According to DFT-r2SCAN, Zr2CoGe in P21/m has a total magnetic moment of 0.00 μB per formula unit.
According to r²SCAN+rVV10, K3Ba2NpSe6 in #12 has a magnetic moment of 0.00 μB per formula unit.
According to DFT-PBEsol, IrMn7 in Fm-3m (remark: doubtful) has a net magnetic moment of 1.41 μB/formula unit.
According to DFT-r2SCAN, CaSc2S4 in Pnma has a total magnetic moment per formula unit of 0.00 μB.